Computed values

1. Ge(001)–La5Si3 interface: r2SCAN with HSE06 band edges n-type SBH 0.417 eV, p-type SBH 0.235 eV
2. ordered Sn0.2Ge0.6Si0.2 (Imm2, No. 44): PET-OMAD-S (machine-learned potential) frequency of the lowest Γ-point optical mode (negative values denote imaginary frequencies) 42.79 cm-1
3. C5NbTa2Ti2 (C2/m, No. 12): DFT-r2SCAN volume 10.8 Å3/atom
4. Ag₂MgSiS₄ (I-4), dysprosium dopant on a silver site, site 2c at 0 0.5 0.25, in the growth that favours it most: r2SCAN with HSE06 band edges (remark: further charges may be stable) defect formation enthalpy with the Fermi energy at midgap 2.87 eV
5. Sr5P3F (P63/mcm): r2SCAN + SOC intrinsic S at 900 K 401 μV K⁻¹
6. Co4Ge2Si2Zr3 (Immm, No. 71): DFT-PBEsol calculated band gap Eg 0.00 eV
7. Al2Cu5Si (I4/mmm, No. 139): DFT-r2SCAN g(EF) 0.27 per eV per atom
8. Au2MgY (P4/mmm, No. 123): optB88-vdW N(E) within ~0.4 eV of EF 0.518 states/eV per atom
9. B2GaLuO6 (R-3, No. 148): DFT-r2SCAN electron effective mass 0.58 m₀
10. AsPtSr (P63/mmc, No. 194): rSCAN volume 23.8 Å3/atom
11. Sc4Bi2N (I4/mmm): DFT-r2SCAN absolute value of the spin moment μS at the Sc site (SOC included) 0.21 Bohr magnetons, net spin magnetic moment including spin–orbit interaction 1.71 μB per formula unit
12. FrO3Pd2 (R-3m, No. 166): DFT-r2SCAN palladium 4d occupation number per atom 8.4, centre of gravity of the occupied Pd 4d states with respect to the top of the valence band -2.94 eV, oxygen 2p occupation number per atom 4.9, centre of gravity of the occupied O 2p states with respect to the top of the valence band -4.33 eV
13. monoclinic O2Zr (P21/c, No. 14), Mg replacing Zr complexed with F at an interstitial site (Mg_{Zr}–F_{i}): DFT-r2SCAN (remark: Mg_Zr–F_i can rearrange into a lower defect) metastable (2-/3-) level relative to the valence band maximum 1.24 eV
14. MgHg2Se3 (Imm2): Boltzmann equation in r2SCAN+rVV10 mean fractional phonon linewidth at T = 300 K from r²SCAN Boltzmann transport calculations 9.50 %
15. Lu2Si4Ta2Ti (P41, No. 76): DFT-r2SCAN volume 17.1 Å3/atom
16. Ag2Pd3Sn2 (R3m, No. 160), keeping the Mg2Pd3Sn2 lattice: DFT-PBEsol 300 K lattice-scattering resistivity in the basal plane 9.019 μΩ-cm, phonon-limited resistivity along the c axis at 300 K 23.56 μΩ-cm, electron-phonon mass enhancement parameter λ 0.258, electronic mean free path ℓ at 300 K 13.43 nm
17. Cl6K3Na2Tl (C2/m, No. 12): r2SCAN+rVV10 ΔHf -2.03 eV/atom
18. Ag3Ba2In (Cm, No. 8): DFT-r2SCAN Bader partial charge averaged over Ba sites 1.19 e, Bader partial charge averaged over Ag sites -0.66 e, Bader partial charge averaged over In sites -0.41 e
19. Al2Cr (P6/mmm, No. 191): DFT (LDA) volume 13.1 Å3/atom
20. As2Ca2O7 (P-1, No. 2): DFT-r2SCAN electron effective mass 0.50 m₀
21. AuCuO4Se (P-1, No. 2): r2SCAN+rVV10 largest atomic magnetic moment 0.66 Bohr magnetons, saturation magnetic polarisation Js 0.00 T, lowest energy among non-FM spin configurations, referenced to FM -17 meV per magnetic atom
22. LaPdSb (F-43m, No. 216): DFT (LDA) bulk modulus B0 94 GPa
23. ClNa6O5P (F-43m, No. 216): DFT-r2SCAN first-neighbor distance r(P–O) 1.55 Å, first-neighbor distance r(Na–O) 2.21 Å, first-neighbor distance r(Na–Cl) 3.30 Å
24. Cu2La2Rh5Sb (P4/mbm, No. 127): DFT-HSE06 calculated band gap Eg 0.00 eV
25. HfTa2Ir9 (P4/mmm), 193Ir Mössbauer spectrum: DFT-r2SCAN ⟨δ⟩ relative to Ir metal 0.50 mm/s
26. MnNi4 (I4/m, No. 87): PBEsol+DMFT calculated band gap Eg 0.00 eV
27. α-B2O3 (P3121): DFT-r2SCAN (remark: without LO-TO splitting) highest optical phonon frequency at Γ 1477 cm-1
28. BaGeSe3 (C2/m, No. 12): r2SCAN+rVV10 shifted to the HSE06 gap calculated energy difference ΔE (absorption onset minus band gap) 0.32 eV, direct optical absorption onset E_onset at 10 μm⁻¹ 2.82 eV, α_dir(589 nm) 0.00 per μm, η_max of an ideal 0.5 μm thick solar cell (direct transitions only) 11.9 %
29. Nb2C (P-3m1): rev-vdW-DF2 volume 14.0 Å3/atom
30. pyrite-type Se2Zn: DFT-HSE06 calculated smallest direct gap 2.00 eV, calculated band gap including spin-orbit coupling 1.64 eV
31. Au2AgIn2 (Pmmn), neutral In vacancy (10-fold site), 30-atom cell: DFT-r2SCAN average outward relaxation of the first-neighbor shell around the defect -0.037 Å, displacement d_max of the most displaced host atom 0.245 Å
32. B3IrNb (Cmcm, No. 63): DFT-r2SCAN ΔHf -0.53 eV/atom